Calculated properties

compound & symmetry & functional & result \\
\hline
Ga3NP2 & P3m1 & PET-OMat-S (machine-learned potential) & unit cell volume (Z = 1) 106.5 Å³ \\
Pd3Ni3Si2 & Pmmm & DFT-PBEsol & unit cell volume (Z = 1) 97.67 Å³; volume per atom 12.21 Å³ \\